crystal  symmetry  functional  result
WRu2Ni  P4/mmm  DFT-PBEsol  unit cell volume (4 atoms) 52.62 Å³; volume per atom 13.15 Å³
ceria (CeO2)  Fm-3m  DFT-PBEsol  volume of the conventional unit cell (12 atoms) 157.3 Å³
FGaT (Fe3GaTe2)  P63/mmc  r2SCAN+rVV10  cell volume 237.0 Å³; number of atoms in the cell 12
barium selenide (BaSe)  P63/mmc  DFT-r2SCAN  cell volume V 178.1 Å³; number of formula units Z 2
TaVO5  P2/m  PET-OMat-S (machine-learned potential)  volume of the conventional unit cell 186.4 Å³; number of formula units Z 2
RuRh2Zn  Cmmm  DFT-HSE06  unit cell volume (8 atoms) 107.8 Å³
Ru2CoAl3  Cmmm  DFT-r2SCAN  cell volume 152.2 Å³; number of formula units Z 2
Nb4Au3  P6/mmm  SOGGA  unit cell volume 120.6 Å³; number of formula units Z 1
GaBPSb  P3m1  AM05  unit cell volume 76.03 Å³; number of formula units Z 1
LaTi2SnC  P4/mmm  PET-OMat-S (machine-learned potential)  cell volume 99.92 Å³; number of formula units Z 1
BaCa5Ga2O2  I4/mmm  DFT-HSE06  conventional cell volume 471.6 Å³; number of formula units Z 2
InPbSb  R3m  PET-OMAD-S (machine-learned potential)  unit cell volume (hexagonal axes) 549.2 Å³; number of atoms in the cell 18
Sc4Co3RuC8  I-42m  r2SCAN+rVV10  conventional cell volume 331.1 Å³; number of atoms in the cell 32; volume per atom 10.35 Å³
KNaBeGeCl6  R3  DFT-PBEsol  cell volume V (hexagonal axes) 813.6 Å³; number of atoms in the cell 30
CuNi2CrO6  P-1  r2SCAN+U  unit cell volume 421.6 Å³; number of atoms in the cell 40
Sn2Ge3Si3  Cm  vdW-DF2  cell volume V 448.8 Å³; number of formula units Z 2
Ba2CdAsBi  Cmc21  DFT-PBEsol  cell volume V 694.9 Å³; number of formula units Z 4
HfZr2TiS6O2  C2  DFT-HSE06  unit cell volume (24 atoms) 531.8 Å³
HgCd2Te3  P3m1  DFT-PBEsol  cell volume (Z = 1) 207.1 Å³; volume per atom 34.51 Å³
HfNbSnS6  P312  r2SCAN+D3(BJ)  volume of the unit cell (9 atoms) 197.8 Å³
cubic Laves phase HoPt2  -  DFT-PBE  conventional cell volume (24 atoms) 451.4 Å³
SrVNO2  Ima2  DFT-HSE06  unit cell volume (20 atoms) 238.9 Å³
palladium disulfide (PdS2)  Pbca  PBE+D3(BJ)  cell volume 218.4 Å³; number of formula units Z 4
Ca5O4Te  P21/m  DFT-r2SCAN  cell volume (20 atoms) 373.4 Å³
Ti2VMo2  R-3m  r2SCAN+rVV10  cell volume V (hexagonal axes) 229.2 Å³; number of formula units Z 3
BaMgS2  R-3m  MACE-MPA-0 (machine-learned potential)  cell volume (hexagonal axes, 12 atoms) 303.0 Å³
CaRuIn  Pnma  MACE-MPA-0 (machine-learned potential)  conventional cell volume (Z = 4) 270.0 Å³
RuCo3Al4  P4/mmm  optPBE-vdW  unit cell volume 97.58 Å³; number of atoms in the cell 8
Al3B5Sb8  P3m1  PBE+D3(BJ)  cell volume (Z = 1) 328.2 Å³
Au5Al3  P4/mmm  DFT-PBEsol  cell volume V 128.8 Å³; number of formula units Z 1; volume per atom 16.11 Å³
SnBrF  P21  DFT-r2SCAN  cell volume V (6 atoms) 167.5 Å³
Ti2Pt  I4/mmm  DFT-r2SCAN  cell volume V (6 atoms) 95.40 Å³